DFT results

Q: What does r2SCAN+rVV10 give for K2Li3I5 in Immm?
A: The net magnetic moment is 0.00 μB/atom.

Q: What does DFT (PBEsol) give for BeZnS2 in #115 (uniaxial strain ∥ [100]: +0.5%)?
A: The lattice constant c is 5.139 Å, the density is 3.467 g/cm³, the mean distance to the nearest neighbour is 2.169 Å, the shortest distance from Be to its first shell of neighbours is 2.126 Å, the longest distance from Be to its first shell of neighbours is 2.130 Å and the mean transverse strain is -0.129 %.

Q: What does DFT (PBEsol) give for delafossite silver indium oxide (ε_biax = +1% in the (0001) plane, all other strains zero)?
A: The energy relative to the unstrained cell is 1.703 meV/atom and the mean in-plane stress, positive in tension is 2.362 GPa.

Q: What does r2SCAN meta-GGA give for LuOs in Pm-3m?
A: The net magnetic moment is 0.00 μB/atom.

Task: estimate the r2SCAN meta-GGA result for Gd2Rh3Ir in #166.
Answer: bulk modulus 175 GPa

Task: estimate the r2SCAN meta-GGA result for Mg2Ir3Zn in #194 (remark: the magnetic order is undecided).
Answer: largest atomic moment 0.30 μB, magnetisation 0.00 T, size of the spin polarisation at Fermi level 0.0 % and lead of parallel spins over the best other order -2 meV per magnetic atom

Task: estimate the PET-OMAD-S (machine-learned potential) result for an I dopant on a Se site (ISe) (site 2 of 3) in Zn2SeTe in #156 (1 in every 9 substituted).
Answer: substitution energy 0.76 eV

Q: What does r2SCAN+rVV10 give for Na3Mo2Br9 in #1?
A: The net magnetic moment is 0.00 μB/atom.

Q: What does r2SCAN meta-GGA give for Ca2Ni7 in #166?
A: The volume is 13.9 Å³/atom.

Q: What does r2SCAN+rVV10, for the best-conducting or the mean polarisation give for Na3C in #147 (wavelength: 633, thickness: 10)?
A: The energy of the lowest plasmon for the best-conducting or the mean polarisation is 6.16 eV.

Task: estimate the DFT (PBE) result for Rh2Pd2PtIn6 in #123.
Answer: density 10.41 g/cm³, energy above competing phases 43 meV/atom, cohesive energy 3.89 eV/atom and states at Fermi level 0.58 per eV per atom

Q: What does HSE06 hybrid DFT give for LiYZr2O6 in Pmn21?
A: The theoretical band gap is 5.44 eV.

Q: What does r2SCAN meta-GGA give for AgBaF4 in #36?
A: The density is 5.28 g/cm³, the energy above competing phases is 12 meV/atom and the cohesive energy is 4.15 eV/atom.

Task: estimate the HSE06 hybrid DFT result for Ca2ThI6 in #156.
Answer: theoretical band gap 0.78 eV

Task: estimate the r2SCAN meta-GGA result for strontium perrhenate in #125.
Answer: net magnetic moment 0.00 μB/atom

Q: What does DFT (PBEsol) give for Ni3O in #182?
A: The density of states within about 0.2 eV of the Fermi level is 1.387 states/eV per atom, the spin polarisation near the Fermi level is 4.21 % and the largest spin moment on one atom is 0.281 μB.